Calculated properties

Task: estimate the PBE+D3(BJ) result for NaH (Fm-3m).
Answer: conventional cell volume 105.6 Å³, number of formula units Z 4 and volume per atom 13.20 Å³

Task: estimate the PET-OMat-S (machine-learned potential) result for FeZnZr2O6 (R3).
Answer: conventional cell volume (hexagonal axes, 30 atoms) 364.7 Å³

Q: What does DFT-r2SCAN give for Mo5GeSi4 (P4/mmm)?
A: The conventional cell volume is 141.4 Å³ and the number of formula units Z is 1.

Task: estimate the r2SCAN+rVV10 result for RbK3Pd2As2 (Pm).
Answer: conventional cell volume (8 atoms) 223.3 Å³

Task: estimate the vdW-DF result for CaMg2S3 (Immm).
Answer: conventional cell volume (12 atoms) 246.4 Å³

Task: estimate the PET-OMat-S (machine-learned potential) result for beta-LiAsSe2.
Answer: conventional cell volume 363.5 Å³ and number of atoms in the cell 16

Task: estimate the DFT-PBEsol result for AgCu3Pd2Sn2 (R3m).
Answer: conventional cell volume (hexagonal axes) 366.1 Å³ and number of formula units Z 3

Task: estimate the HISS+SOC result for HfTiAg (P4/nmm).
Answer: conventional cell volume (Z = 2) 112.9 Å³

Task: estimate the DFT-PBEsol result for Zn3SSe2 (I-4m2).
Answer: conventional cell volume (12 atoms) 254.5 Å³

Q: What does SCAN+rVV10 give for LiAlSiO4 (I-4)?
A: The conventional cell volume (14 atoms) is 158.4 Å³.

Q: What does OFR2 give for LiPt2 (Fd-3m)?
A: The conventional cell volume is 397.1 Å³ and the number of formula units Z is 8.

Q: What does PBE+D3(BJ) give for Ga2SbBi (P4mm)?
A: The conventional cell volume (Z = 1) is 99.55 Å³ and the volume per atom is 24.89 Å³.